Simulation summary

When CsCaZrF7 (Cmcm) is calculated with DFT-HSE06, the computed E_g (direct) is 8.41 eV and the computed band gap including spin-orbit coupling is 8.41 eV.
We ran r2SCAN+U on the (110) surface of GdMoO4 (I41/amd) (ending in 2 O over GdMo) and found that its out-of-plane displacement of outer oxygen atoms (positive away from the slab centre) is 0.11 angstrom.
We ran DFT-r2SCAN on LaY2ScSe4 (P2/m) and found that its ε_1 at 633 nm is -3.2 and its optical dielectric constant (imaginary part, 633 nm) is 2.9.
We ran HSE06 + spin-orbit coupling on p-type conduction in ordered CdGeAs0.5P1.5 (C2) and found that its peak relaxation-time-normalized power factor at 300 K with S at least 100 μV K⁻¹ in absolute value is 6.8 ×10¹⁰ W/(m K² s) and its peak relaxation-time-normalized power factor at 600 K with S at least 100 μV K⁻¹ in absolute value is 32 ×10¹⁰ W/(m K² s).
When ordered Hf0.5Zr0.5Fe2 (F-43m) is calculated with DFT-HSE06, the DOS near E_F (about ±0.2 eV) is 0.378 states/eV per atom, the degree of spin polarisation around E_F is 21.62 % and the maximum spin magnetic moment on a single atom is 2.761 Bohr magnetons.
When YMgSb (I4/mmm) is calculated with r2SCAN+rVV10, the reflection dip wavelength λ_dip is 600 nm and the reflectance at the local minimum of the reflection spectrum is 35 %.
We ran DFT-r2SCAN on AgMgGaSe3 (Cc) and found that its cell volume per atom is 25 Å^3/atom.
When C15 ZrFe2 (Fd-3m) is calculated with DFT-r2SCAN, the Raman shift of the strongest line is 205 cm-1.
When ordered MnGaAl0.5In0.5 (Amm2) is calculated with DFT-r2SCAN, the magnetic moment per atom is 0.8 μB/atom.
When I-42d CuGaSe2(110) on P21/c Ba2TiO4(10-1) is calculated with r2SCAN+rVV10, the work of separation is 0.98 J/m2, the shortest distance across the interface is 1.84 angstrom and the dipole potential step across the interface is 2.56 eV.
When PtCu2Al (F-43m) is calculated with PET-OMat-S (machine-learned potential), the lowest Γ-point phonon frequency excluding acoustic modes (imaginary reported as negative) is 125.0 cm-1.
We ran DFT-r2SCAN on Ba2Pd3P (Pmm2) and found that its ε_1 at 633 nm is 4.9 and its optical dielectric constant (imaginary part, 633 nm) is 11.